Calculations on ZrTi3Ta4Si4 (Amm2) with r2SCAN+SOC yield a conventional cell volume (24 atoms) of 407.2 Å³ and a volume per atom of 16.97 Å³. With HSE, we obtain for SrPb2Se3 (C2/m) a conventional cell volume (12 atoms) of 360.2 Å³ and a volume per atom of 30.01 Å³. Calculations on Li2TaNbO6 (R-3) with GGA-PBE yield a conventional cell volume (hexagonal axes) of 325.7 Å³ and a number of formula units Z of 3. With r²SCAN, we obtain for NaLiZn2H6 (C2/c) a conventional cell volume of 467.6 Å³ and a number of atoms in the cell of 40. With PBEsol+D3(BJ), we obtain for CaCdOS (P63mc) a conventional cell volume of 148.7 Å³ and a number of formula units Z of 2. With r²SCAN, we obtain for CeY3S6 (P21/m) a conventional cell volume of 477.3 Å³ and a number of formula units Z of 2. Calculations on Mn2Te3 (P63/mcm) with r²SCAN yield a conventional cell volume (Z = 2) of 259.6 Å³ and a volume per atom of 25.96 Å³. With r2SCAN+rVV10, we obtain for Co2Pt2Ni3Al7 (P4/mmm) a conventional cell volume (Z = 1) of 172.0 Å³. Calculations on ScZrN (P-6m2) with HSE yield a conventional cell volume of 94.82 Å³, a number of formula units Z of 2 and a volume per atom of 15.80 Å³. With vdW-DF-cx, we obtain for thiogallate-type cadmium thioaluminate a conventional cell volume (Z = 2) of 311.7 Å³ and a volume per atom of 22.26 Å³. With GGA-PBEsol, we obtain for AgCa2YSe4 (I4/mmm) a conventional cell volume (Z = 2) of 387.5 Å³. Calculations on Y4CuSn8 (Pmm2) with r²SCAN yield a conventional cell volume of 329.2 Å³, a number of atoms in the cell of 13 and a volume per atom of 25.32 Å³. With rev-vdW-DF2, we obtain for Sn3PtSe8 (C2/m) a conventional cell volume of 600.2 Å³ and a number of atoms in the cell of 24. Calculations on TlAuS2 (Pmmm) with r2SCAN+rVV10 yield a conventional cell volume of 97.96 Å³ and a number of atoms in the cell of 4. With r²SCAN, we obtain for NbNiGe (Pnma) a conventional cell volume of 169.6 Å³ and a number of formula units Z of 4. With GGA-PBEsol, we obtain for Ti5VNiPd (Pmm2) a conventional cell volume (Z = 1) of 117.0 Å³ and a volume per atom of 14.62 Å³. With LDA, we obtain for InGa3O6 (Cm) a conventional cell volume of 213.8 Å³ and a number of formula units Z of 2. With GGA-PBE, we obtain for LiBiF6 (lithium hexafluorobismuthate) (R-3) a conventional cell volume (hexagonal axes, 24 atoms) of 366.5 Å³. With vdW-DF2, we obtain for Hf2Ni6B (Fm-3m) a conventional cell volume (36 atoms) of 474.1 Å³. With PET-MAD-S 1.6 (machine-learned potential), we obtain for GeSi7 (I-42m) a conventional cell volume of 327.4 Å³ and a number of atoms in the cell of 16. With r²SCAN, we obtain for La2LuFeO6 (Cmc21) a conventional cell volume of 588.4 Å³, a number of formula units Z of 4 and a volume per atom of 14.71 Å³. With r2SCAN-L, we obtain for MgCdSe2 (Cm) a conventional cell volume (16 atoms) of 440.2 Å³. Calculations on Mg2Al4ZrSiN8 (Pm) with r²SCAN yield a conventional cell volume of 705.9 Å³ and a number of formula units Z of 4. With r²SCAN, we obtain for Cd2Hg2S3Se (Pmm2) a conventional cell volume of 213.2 Å³ and a number of formula units Z of 1.